Q: What does SevenNet-l3i5 (machine-learned potential) give for Au<sub>5</sub>Al [P4/mmm, no. 123] ((001) biaxial strain, ε<sub>∥</sub> = +1.6%, ε<sub>⊥</sub> = 0)?
A: The ΔE vs. the undeformed cell is 5.965 meV per atom and the mean in-plane stress (negative in compression) is 3.199 GPa.

Q: What does r2SCAN give for Heusler Ni<sub>2</sub>ZrIn?
A: The formation energy per atom is -0.4 eV per atom.

Q: What does r2SCAN+rVV10 give for La<sub>2</sub>NiRhBi<sub>4</sub> [P-4m2, no. 115]?
A: The electronic density of states N(E<sub>F</sub>) with SO coupling is 0.72 per eV per atom.

Q: What does r2SCAN with HSE06 band edges give for an oxygen-for-fluorine substitution (O<sub>F</sub>) in ZnSnF<sub>6</sub> [R-3, no. 148] (under the most favorable growth conditions for the defect)?
A: The ΔE<sub>f</sub>(q = 0) with the Fermi energy at the VBM is 1.96 eV and the ΔE<sub>f</sub>(q = -1) with the Fermi energy at the VBM is 5.97 eV.

Q: What does PBEsol give for Ti<sub>4</sub>ZnInN<sub>2</sub> [P-6m2, no. 187] (uniaxial [1-100] strain of -2%) (remark: without LO-TO splitting)?
A: The maximum zone-center phonon frequency (no LO-TO splitting) is 635 cm^-1.

Task: estimate the r2SCAN result for Sb<sub>4</sub>SeTe<sub>5</sub> [Imm2, no. 44] (P = 1.5 GPa).
Answer: cell volume per atom 30 Å³ per atom

Task: estimate the HSE12s+SOC result for LaScRhSi<sub>2</sub> [I-4m2, no. 119].
Answer: density of states within about 0.2 eV of the Fermi energy 0.389 states/eV per atom

Q: What does r2SCAN give for antifluorite Na<sub>2</sub>S [Fm-3m, no. 225] (absolute temperature 300 K)?
A: The force from third-order IFCs as % of that from second-order IFCs at classical thermal displacements is 26, the percentage share of four-phonon interactions in the scattering of heat-conducting phonons is 17 and the off-diagonal contribution to lattice thermal conductivity in percent is 2.

Q: What does rev-vdW-DF2 give for AuPS<sub>4</sub> [P-1, no. 2]?
A: The formation energy per atom is -0.1 eV per atom.

Task: estimate the r2SCAN+rVV10 result for RbTl<sub>2</sub>PuI<sub>6</sub> [R3, no. 146].
Answer: magnetic moment at the Pu site 4.93 Bohr magnetons

Task: estimate the r2SCAN result for Tm4Si2O7S3 [I41/amd] (remark: 4f levels left out).
Answer: formation energy relative to the convex hull 16 meV per atom and crystal density 7.01 g/cm³
As measured, it has a density of 6.942 g/cm³ (calculated from X-ray cell).

Task: estimate the r2SCAN result for NaMn<sub>3</sub>AlO<sub>8</sub> (010) [P-1, no. 2].
Answer: surface energy 0.9 J/m2

Q: What does r2SCAN give for Zr2Zn3Al3 [Pmmm]?
A: The cell volume per atom is 17 Å³ per atom.

Task: estimate the r2SCAN+U+rVV10 result for RbKCoCl<sub>4</sub> [P2<sub>1</sub>/m, no. 11].
Answer: NN Co–Cl separation 2.26 Å, NN K–Cl separation 3.10 Å and NN Rb–Cl separation 3.26 Å

Task: estimate the revPBE+D3 result for NdPO<sub>4</sub> [P2<sub>1</sub>/c, no. 14].
Answer: second-order elastic constant C<sub>33</sub> 188 GPa, second-order elastic constant C<sub>44</sub> 54.4 GPa and second-order elastic constant C<sub>66</sub> 50.6 GPa

Task: estimate the r2SCAN result for Nd<sub>3</sub>Si<sub>2</sub>S<sub>8</sub>Br (001) [C2/c, no. 15] (Si termination above S, from the bulk band edges) (remark: 4f levels left out).
Answer: valence band maximum below the vacuum level 6.4 eV

Task: estimate the r2SCAN result for La2ScInO6 [P21/c].
Answer: ratio of bulk modulus to shear modulus 2.21, longitudinal wave velocity 6.36 km/s, transverse wave speed c<sub>T</sub> 3.38 km/s, Debye velocity 3.78 km/s, Θ<sub>D</sub> 470 K and glass limit of κ<sub>lat</sub> 1.3 W/(m K)

Task: estimate the r2SCAN+SOC result for AuP [Imma] (remark: The undoped crystal's own electrons and holes change the coefficient by 10 μV/K or more up to 10¹⁸ per cm³ at 600 K and up to 10¹⁹ at 900 K, and the second set's often at heavier doping and lower temperature too. Those values hang on the gap, and on giving electrons and holes the same relaxation time. r2SCAN usually makes a gap too narrow. HSE06 gives these bands a gap of 1.19 eV).
Answer: intrinsic S at T = 600 K (DOS scattering model) -647 μV/K and intrinsic S at T = 900 K (DOS scattering model) -432 μV/K

Task: estimate the r2SCAN result for V<sub>2</sub>Ir [Fd-3m, no. 227].
Answer: formation energy per atom -0.3 eV per atom

Q: What does r2SCAN+SOC give for Hg<sub>2</sub>BeTe<sub>3</sub> [Cmc2<sub>1</sub>, no. 36] (remark: The undoped crystal's own electrons and holes change the coefficient by 10 μV/K or more up to 10¹⁸ per cm³ at 900 K, and the second set's often at heavier doping and lower temperature too. Those values hang on the gap, and on giving electrons and holes the same relaxation time. r2SCAN usually makes a gap too narrow. HSE06 gives these bands a gap of 0.93 eV)?
A: The intrinsic thermopower at room temperature is -635 μV/K, the intrinsic thermopower at 600 K is -354 μV/K and the intrinsic thermopower at 900 K is -249 μV/K.

Q: What does r2SCAN+rVV10 shifted to the HSE06 gap give for CuGaGeTe<sub>4</sub> [I-4, no. 82]?
A: The n<sub>⊥c</sub> (λ = 589 nm) is 3.93 and the c-axis refractive index at 589 nm is 3.67.

Q: What does HSE06 give for a phosphorus-for-oxygen substitution (P<sub>O</sub>) (site 2 of 2) in orthorhombic perovskite SrZrO<sub>3</sub> [Pnma, no. 62] (dopant: P, 8.33%)?
A: The lattice constant a is 6.110 Å, the cell length b is 8.221 Å, the c is 5.980 Å, the avg. dopant–NN distance (2 neighbors) is 2.565 Å and the lattice volume change on a per-atom basis is 8.177 %.

Q: What does r2SCAN give for TbNiSn [Pnma] (remark: metallic, and in good metals electrons carry most of the heat)?
A: The ratio of bulk modulus to shear modulus is 2.11, the longitudinal wave velocity is 4.15 km/s, the transverse wave speed c<sub>T</sub> is 2.23 km/s, the Debye velocity is 2.49 km/s, the Θ<sub>D</sub> is 272 K and the glass limit of κ<sub>lat</sub> is 0.64 W/(m K).

Task: estimate the mBJ result for SrB<sub>2</sub>PtO<sub>6</sub> [R-3, no. 148] (biaxial ε<sub>∥</sub> = -1.2%, (0001) plane).
Answer: hole effective mass (harmonic mean over directions) 2.901 m₀

Q: What does r2SCAN give for ScHfAl<sub>6</sub> [P4/mmm, no. 123]?
A: The plasma frequency is 5.66 eV, the v<sub>F</sub>,rms is 8.52 ×10⁵ m/s, the ρλ is 14.9 ×10⁻¹⁶ Ω m², the smallest intraband plasma frequency is 5.60 eV, the maximum plasma frequency is 5.77 eV and the ρλ product along the best axis is 14.9 ×10⁻¹⁶ Ω m².

Q: What does r2SCAN give for MgSeO4 [Pnma]?
A: The u<sub>rms</sub>(Mg) along a at 298 K is 0.095 Å, the rms displacement of Mg along the b axis at 298 K is 0.091 Å, the Mg c-axis RMS displacement at 298 K is 0.101 Å, the u<sub>rms</sub>(Se) along a at 298 K is 0.067 Å, the rms displacement of Se along the b axis at 298 K is 0.077 Å and the Se c-axis RMS displacement at 298 K is 0.071 Å.

Task: estimate the rVV10 result for Sc2O2Se [P-3m1] (-2% uniaxial strain along [0001]).
Answer: ΔE vs. the undeformed cell 3.335 meV per atom and tension-positive uniaxial stress -3.529 GPa

Task: estimate the HSE12s result for UCuP<sub>2</sub> [I4/mmm, no. 139] (biaxial ε<sub>∥</sub> = +3%, (001) plane).
Answer: calculated E<sub>g</sub> 0.0 eV

Task: estimate the r2SCAN result for Ca<sub>2</sub>HfZrSbP<sub>3</sub> [Pm, no. 6] (biaxial ε<sub>∥</sub> = -0.5%, (001) plane).
Answer: lowest optical-branch frequency at the BZ center (negative for an imaginary mode) 81.52 cm^-1

Task: estimate the r2SCAN result for V<sub>4</sub>FeRu<sub>3</sub> [Pmmm, no. 47].
Answer: unscreened Drude plasma energy 4.69 eV, minimum unscreened ħω_p over polarizations 4.02 eV, energy of the lowest-lying plasmon 10.93 eV, solar absorptance of an opaque sample 38 %, visible transmittance T<sub>vis</sub> at a film thickness of 10 nm 13 % and width of the photon-energy range with hyperbolic dispersion 0.00 eV

Task: estimate the r2SCAN+U result for Sr3Fe2O8 [R-3m].
Answer: electron DOS effective mass 6.4 m₀, 300 K effective density of conduction-band states N<sub>C</sub> 4.1e+20 per cm³, CB1–CB2 separation within the CBM spin channel 0.52 eV, hole effective mass 3.1 m₀, hole density-of-states effective mass 9.1 m₀ and N<sub>v</sub> at room temperature 6.9e+20 per cm³

Q: What does r2SCAN give for Zr<sub>2</sub>SbP [P6<sub>3</sub>/mmc, no. 194]?
A: The unscreened plasma frequency is 2.5 eV, the RMS Fermi speed is 0.44 ×10⁶ m/s, the density of states at the Fermi level for both spins is 0.26 per eV per atom, the electron-phonon coupling parameter λ<sub>ep</sub> is 0.15, the electron-phonon coupling parameter for transport is 0.17 and the median phonon energy weighted by α_tr²F(ω)/ω is 21 meV.